Calculated properties

[r²SCAN+rVV10] triclinic BiGeNbSe6 [P1, triclinic]: cell volume = 1001 Å³, number of formula units Z = 4, volume per atom = 27.81 Å³
[LDA] trigonal Al3PAs2 [P3m1, trigonal]: cell volume (Z = 1) = 129.1 Å³
[PBEsol] orthorhombic Ti3O4F [Cmcm, orthorhombic]: unit cell volume = 377.0 Å³, number of formula units Z = 4
[r²SCAN+rVV10] monoclinic Lu2O2ICl [C2/m, monoclinic]: volume of the unit cell = 534.0 Å³, number of formula units Z = 4, volume per atom = 22.25 Å³
[r²SCAN+rVV10] orthorhombic RbOsCl2F6 [Pmmn, orthorhombic]: cell volume V (Z = 2) = 390.8 Å³, volume per atom = 19.54 Å³
[r2SCAN] rhombohedral ZnGeSb2 [R3m, rhombohedral]: unit cell volume (hexagonal axes) = 344.1 Å³, number of formula units Z = 3
[r2SCAN] PdCu5Ga2 [Pbam]: volume of the conventional unit cell = 201.6 Å³, number of formula units Z = 2
[r2SCAN] hexagonal Hf2PN [P63/mmc, hexagonal]: conventional cell volume = 116.4 Å³, number of formula units Z = 2
[r2SCAN] monoclinic strontium yttrium tantalate [P21/c, monoclinic]: volume of the unit cell (Z = 2) = 281.8 Å³, volume per atom = 14.09 Å³
[r2SCAN] tetragonal BeMg2CdTe4 [P-42m, tetragonal]: volume of the conventional unit cell = 248.3 Å³, number of atoms in the cell = 8
[SCAN] tetragonal BaCaTe2 [P4/mmm, tetragonal]: volume of the conventional unit cell = 155.6 Å³, number of formula units Z = 1
[r2SCAN] cubic cesium dodecahydro-closo-dodecaborate [Fm-3, cubic]: unit cell volume (104 atoms) = 1432 Å³